compound; symmetry; method; remark; formation energy referenced to the I-4m2 phases of CaMgTl2Al and CaAgTl2Al [meV/atom]
orthorhombic Ca3Mg2AgTl6Al3; F222, No. 22; DFT (LDA); doubtful: it includes the strain energy of another functional's geometry; -0.988